Simulation summary

| compound | symmetry | system | method | remark | E_form [eV atom⁻¹] | experiment |
|---|---|---|---|---|---|---|
| Au2AgPd3In2 | C222 | - | PBEsol | - | -0.33 | - |
| CePtGa2 | Cmcm | - | PBEsol | - | -0.85 | - |
| VRhIr2 | Ama2 | - | r2SCAN | - | -0.52 | - |
| Sr2ZnO3 | Immm | - | r2SCAN | - | -2.45 | - |
| Sc4SbAsS2 | R-3m | 1:1 superlattice | rMS-RPBEl | doubtful: it includes the strain energy of another functional's geometry | -1.49 | - |
| ScYSe3 | P21/m | - | r2SCAN | - | -2.04 | - |
| Hf2TiN | P6_3/mmc | - | RPA@PBEsol | doubtful: it includes the strain energy of another functional's geometry | -0.85 | - |
| Mn2CrTiS6 | R3 | - | r2SCAN | not the ground state | -1.12 | - |
| La8In | C2/m | - | r2SCAN | - | -0.14 | - |
| BaSr2(AsO4)2 | R-3m | - | r2SCAN | - | -2.51 | - |
| BaGaAlSe4 | P4/nbm | - | r2SCAN+rVV10 | - | -1.39 | - |
| TiFeAl | Amm2 | - | r2SCAN | - | -0.34 | - |
| Zr2Zn | I4/mmm | - | r2SCAN | - | -0.20 | - |
| HfRuRhAl | F-43m | - | PET-OMAD-S (machine-learned potential) | - | -0.94 | - |
| Ce4YN5 | I4/mmm | - | r2SCAN | - | -1.74 | - |
| Sc3O4Cl | Cmcm | - | r2SCAN | - | -3.62 | - |
| K2O2 | Cmce | - | HSE06+D3 | - | -1.18 | formation enthalpy = -494.1 kJ/mol (298.15 K) |
| RbPuBrCl3 | C2/m | - | r2SCAN+rVV10 | - | -2.32 | - |
| VPd15B8 | Cm | - | r2SCAN | - | -0.24 | - |
| LiAuO2 | C2/m | - | PBEsol | - | -0.92 | - |
| Cu2Au3 | P4_132 | - | r2SCAN | - | -0.02 | - |
| Tl2PbTe2 | R-3m | - | HSE06+D3 | - | -0.33 | - |
| InGa3AlSb5 | R3m | - | r2SCAN | - | -0.23 | - |
| Y3AuZn2 | P-3m1 | - | r2SCAN | - | -0.58 | - |
| SnZr3S4Se4 | P3m1 | - | rev-vdW-DF2 | - | -1.22 | - |
| MgZnO2 | Pmc2_1 | - | r2SCAN+rVV10 | - | -2.29 | - |
| Bi-II | - | - | r2SCAN+rVV10 | - | 0.07 | - |
| CaO | Fm-3m | - | r2SCAN | - | -3.12 | CaO (cubic, Fm-3m): formation enthalpy = -635.1 kJ/mol (298 K) |
| Sr2AgZn2V3O12 | I4_1/acd | - | r2SCAN | - | -2.46 | - |
| BaCu2Au9 | I4_1/amd | - | r2SCAN | - | -0.25 | - |
| BaLa2Cr2O7 | I4/mmm | - | r2SCAN+U | - | -3.16 | - |
| In3AlN3P | P3m1 | - | HSE06 | doubtful: it includes the strain energy of another functional's geometry | -0.13 | - |